TiAgB [Cmcm] | TM | unit-cell volume 148.8 Å³ | number of formula units Z 4
ZnRuLa4 [Cmmm] | vdW-DF | cell volume V 445.0 Å³ | number of formula units Z 2
In3FeZr2 [P6_3/mmc] | r2SCAN (remark: not the ground state; doubtful) | unit-cell volume (12 atoms) 245.4 Å³
LiH2OCl [Cmcm] | SevenNet-0 (machine-learned potential) | volume of the unit cell 459.7 Å³ | number of atoms in the cell 40
fcc Fe [Fm-3m] | PBEsol (remark: not the ground state; doubtful) | volume of the unit cell 39.57 Å³ | number of atoms in the cell 4 | volume per atom 9.892 Å³
SrCaPd4As4 [C2/m] | SevenNet-0 (machine-learned potential) | volume of the unit cell (20 atoms) 400.4 Å³
Al3PtFe2 [P4/mmm] | PET-OMat-S (machine-learned potential) | volume of the conventional unit cell (Z = 1) 75.93 Å³
KCu4(PO4)3 [P-1] | r2SCAN | conventional cell volume (Z = 2) 475.2 Å³
ZrNb3N4 [P-6m2] | optB88-vdW | unit cell volume (Z = 1) 88.46 Å³ | volume per atom 11.06 Å³
Co2HfSi2 [I4/mmm] | r²SCAN+rVV10 | conventional cell volume (Z = 2) 129.7 Å³
Ru2SrBaO6 [Fm-3m] | SevenNet-0 (machine-learned potential) | unit cell volume (40 atoms) 521.7 Å³
ordered Si0.5Sn0.5 [P6_3/mmc] | PET-OMAD-S (machine-learned potential) | cell volume V (8 atoms) 214.7 Å³